Simulation summary

We ran DFT (r2SCAN) on monoclinic Ca2SbN3 [C2/c] and found that its frequency of the lowest Γ-point optical mode (negative values denote imaginary frequencies) is 123.0 1/cm.